Calculated properties

CeBr3 (P63/m)
functional: r2SCAN+U
ΔE_hull: 0.0 meV per atom
density ρ: 5.03 g/cm³
observed: density = 5.21 g/cm³